{"formula": "Ni3InN", "sg": "Pm-3m", "xc": "r2SCAN, with independent particles", "extinction coefficient k of the film at 365 nm": 1.62, "Re(ñ) of the film at 365 nm": 2.96}
{"formula": "TiHfO2", "sg": "#44", "xc": "r2SCAN+U with the gap of HSE06, with independent particles", "extinction coefficient k of the film at 365 nm": 2.57, "Re(ñ) of the film at 365 nm": 2.75}
{"formula": "Al3AgAs2Te2", "sg": "#115", "xc": "r2SCAN with the gap of HSE06, with independent particles", "extinction coefficient k of the film at 365 nm": 0.41, "Re(ñ) of the film at 365 nm": 3.78}